Calculated properties

At the RPBE level, hexagonal InPdAc(11-21) surface in P-62m (remark: relaxed again to a volume 9% larger than its try's) shows an E$_{ads}$(C) from RPBE of 3.37 eV, a RPBE adsorption energy of CH$_3$ of 0.68 eV and a C adsorption energy minus CH$_3$ adsorption energy (RPBE) of 2.69 eV. At the RPBE level, tetragonal Ni$_4$DyP$_3$(102) surface in P4/mmm shows an E$_{ads}$(C) from RPBE of 3.17 eV. At the RPBE level, monoclinic Ga$_5$Ru$_2$Ba(001) surface in C2/m (slab: large) shows an E$_{ads}$(C) from RPBE of 2.92 eV, an E$_{ads}$(O) from RPBE of 0.19 eV and a carbon adsorption energy minus oxygen adsorption energy calculated with the RPBE functional of 2.73 eV. According to RPBE, rhombohedral HfLi$_8$O$_6$(0001) surface in R-3 has an E$_{ads}$(C) from RPBE of 5.28 eV. At the RPBE level, tetragonal AlCuFe(110) surface in P4/nmm shows an E$_{ads}$(C) from RPBE of 1.76 eV.